Computed values

We ran vdW-DF-C09 on orthorhombic IrOS [Cmmm] and found that its volume of the conventional unit cell is 163.4 Å³, its number of formula units Z is 4 and its volume per atom is 13.62 Å³.

When cubic Si3Ge5 [P-43m] is calculated with Tersoff (force field), the volume of the conventional unit cell is 172.8 Å³ and the number of atoms in the cell is 8.

We ran DFT-HSE06 on orthorhombic niobium tungsten germanide (Nb2WGe6) [C222] and found that its volume of the conventional unit cell is 281.1 Å³ and its number of formula units Z is 2.

When cubic gold sulfide (Au2S) [Pn-3m] is calculated with rMS-RPBEl, the volume of the conventional unit cell is 148.1 Å³ and the number of atoms in the cell is 6.